formula; space group; case; method; E_vac − EF [eV]
Zr3Sb; I-4; (100) surface, ending in ZrSb over Zr; DFT (r2SCAN); 3.50
Ge2Te3; -; aluminum-on-germanium substitution (4-fold site) in a sheet, 3.57% Al; hybrid DFT (HSE06); 5.23